Simulation summary

| compound | space group | method | remark | degree of spin polarisation of a current flowing in the best direction [%] | maximum altermagnetic spin splitting [eV] | average AM spin splitting [eV] |
|---|---|---|---|---|---|---|
| Fe2O(AsO4) | C2/m | r²SCAN+U | not an altermagnet | 0.00 | 0.00 | 0.000 |